DFT results

At the DFT (r2SCAN) level, V2CuGe (Ama2) shows a unit cell volume of 211.3 Å³ and a number of atoms in the cell of 16. At the DFT (r2SCAN) level, BiScSe3 (P2_1/m) shows a cell volume of 280.6 Å³, a number of atoms in the cell of 10 and a volume per atom of 28.06 Å³. According to r2SCAN+rVV10, PrAuTe2 (Pbcm) has a unit cell volume (Z = 4) of 459.5 Å³. According to PET-MAD-S 1.6 (machine-learned potential), Ca6SnS8 (Fm-3m) has a cell volume of 1460 Å³ and a number of atoms in the cell of 60.